Simulation summary

| crystal | space group | method | result |
|---|---|---|---|
| Ta12P7 | P-6 | r2SCAN meta-GGA | Im ε_inter at ħω = 0.5 eV 80; Im ε_inter at ħω = 0.75 eV 58; Im ε_inter at ħω = 1 eV 49; Im ε_inter at ħω = 1.25 eV 53; Im ε_inter at ħω = 1.5 eV 41; Im ε_inter at ħω = 2 eV 29 |
| tetragonal Sr2Ag3In4Al | P-4m2, #115 | r2SCAN meta-GGA | Im ε_inter at ħω = 0.5 eV 94; Im ε_inter at ħω = 0.75 eV 40; Im ε_inter at ħω = 1 eV 20; Im ε_inter at ħω = 1.25 eV 17; Im ε_inter at ħω = 1.5 eV 16; Im ε_inter at ħω = 2 eV 15 |
| trigonal Mg3Pt2Zn4 | P-3m1, #164 | r2SCAN meta-GGA | Im ε_inter at ħω = 3 eV 12; Im ε_inter at ħω = 5 eV 5.3 |
| orthorhombic MgCu5In7 | Imm2, #44 | r2SCAN meta-GGA | Im ε_inter at ħω = 3 eV 8.6; Im ε_inter at ħω = 5 eV 3.8 |
| orthorhombic Zr5Zn3 | Cmmm, #65 | r2SCAN meta-GGA | Im ε_inter at ħω = 3 eV 14; Im ε_inter at ħω = 5 eV 6.8 |
| monoclinic PtGa2Al8 | C2/m, #12 | r2SCAN meta-GGA | Im ε_inter at ħω = 0.5 eV 119; Im ε_inter at ħω = 0.75 eV 79; Im ε_inter at ħω = 1 eV 75; Im ε_inter at ħω = 1.25 eV 61; Im ε_inter at ħω = 1.5 eV 51; Im ε_inter at ħω = 2 eV 40 |
| monoclinic Sc2CoSi3 | Cm, #8 | r2SCAN meta-GGA | Im ε_inter at ħω = 0.5 eV 58; Im ε_inter at ħω = 0.75 eV 53; Im ε_inter at ħω = 1 eV 38; Im ε_inter at ħω = 1.25 eV 30; Im ε_inter at ħω = 1.5 eV 28; Im ε_inter at ħω = 2 eV 22 |
| tetragonal ScHfIrAu | P4mm, #99 | r2SCAN meta-GGA | Im ε_inter at ħω = 0.5 eV 69; Im ε_inter at ħω = 0.75 eV 50; Im ε_inter at ħω = 1 eV 45; Im ε_inter at ħω = 1.25 eV 24; Im ε_inter at ħω = 1.5 eV 17; Im ε_inter at ħω = 2 eV 9.3 |
| monoclinic BiAlS | C2/m, #12 | r2SCAN+rVV10 | Im ε_inter at ħω = 3 eV 3.9; Im ε_inter at ħω = 5 eV 6.7 |
| hexagonal Sc3Pt2In3 | P-62m, #189 | r2SCAN meta-GGA | Im ε_inter at ħω = 0.5 eV 47; Im ε_inter at ħω = 0.75 eV 32; Im ε_inter at ħω = 1 eV 38; Im ε_inter at ħω = 1.25 eV 44; Im ε_inter at ħω = 1.5 eV 29; Im ε_inter at ħω = 2 eV 19 |
| BaSrMgGa | F-43m | r2SCAN meta-GGA | Im ε_inter at ħω = 0.5 eV 22; Im ε_inter at ħω = 0.75 eV 42; Im ε_inter at ħω = 1 eV 24; Im ε_inter at ħω = 1.25 eV 20; Im ε_inter at ħω = 1.5 eV 21; Im ε_inter at ħω = 2 eV 19 |
| orthorhombic V6IrGa | Amm2, #38 | r2SCAN meta-GGA | Im ε_inter at ħω = 0.5 eV 76; Im ε_inter at ħω = 0.75 eV 73; Im ε_inter at ħω = 1 eV 72; Im ε_inter at ħω = 1.25 eV 62; Im ε_inter at ħω = 1.5 eV 46; Im ε_inter at ħω = 2 eV 29 |
| tetragonal BaAu2Si | I-42d, #122 | r2SCAN meta-GGA | Im ε_inter at ħω = 0.5 eV 40; Im ε_inter at ħω = 0.75 eV 55; Im ε_inter at ħω = 1 eV 34; Im ε_inter at ħω = 1.25 eV 27; Im ε_inter at ħω = 1.5 eV 20; Im ε_inter at ħω = 2 eV 8.7 |
| tetragonal Y2Rh5ZnB2 | P4/mbm, #127 | r2SCAN meta-GGA | Im ε_inter at ħω = 3 eV 14; Im ε_inter at ħω = 5 eV 10 |
| rhombohedral Ti2Rh3In2 | R-3m, #166 | r2SCAN meta-GGA | Im ε_inter at ħω = 0.5 eV 33; Im ε_inter at ħω = 0.75 eV 31; Im ε_inter at ħω = 1 eV 25; Im ε_inter at ħω = 1.25 eV 22; Im ε_inter at ħω = 1.5 eV 20; Im ε_inter at ħω = 2 eV 18 |
| hexagonal BaNi3 | P63/mmc, #194 | r2SCAN meta-GGA | Im ε_inter at ħω = 3 eV 11; Im ε_inter at ħω = 5 eV 3.5 |
| VPt7 | I4/mmm | r2SCAN meta-GGA | Im ε_inter at ħω = 0.5 eV 148; Im ε_inter at ħω = 0.75 eV 111; Im ε_inter at ħω = 1 eV 73; Im ε_inter at ħω = 1.25 eV 56; Im ε_inter at ħω = 1.5 eV 46; Im ε_inter at ħω = 2 eV 26 |
| tetragonal Sr4LaAg5 | P4/mmm, #123 | r2SCAN meta-GGA | Im ε_inter at ħω = 0.5 eV 52; Im ε_inter at ħω = 0.75 eV 26; Im ε_inter at ħω = 1 eV 12; Im ε_inter at ħω = 1.25 eV 8.3; Im ε_inter at ħω = 1.5 eV 6.6; Im ε_inter at ħω = 2 eV 7.1 |
| tetragonal Sr2AgBi | P4/mmm, #123 | r2SCAN+rVV10 | Im ε_inter at ħω = 0.5 eV 14; Im ε_inter at ħω = 0.75 eV 16; Im ε_inter at ħω = 1 eV 16; Im ε_inter at ħω = 1.25 eV 19; Im ε_inter at ħω = 1.5 eV 18; Im ε_inter at ħω = 2 eV 13 |